formula & symmetry & method & result \\
\hline
Zr4AuC2 & Cmcm, orthorhombic & DFT-r2SCAN & unit-cell volume (28 atoms) 470.1 Å³; volume per atom 16.79 Å³ \\
Cu3AgNb4O12 & P1, triclinic & SevenNet-0 (machine-learned potential) & unit-cell volume (20 atoms) 235.8 Å³ \\
Fe5Pt6Pd & Cmmm, orthorhombic & EAM (force field) & unit-cell volume 316.0 Å³; number of formula units Z 2; volume per atom 13.17 Å³ \\
Zn2Hg2STe3 & R3m, rhombohedral & DFT-r2SCAN & unit-cell volume (hexagonal axes) 708.8 Å³; number of formula units Z 3 \\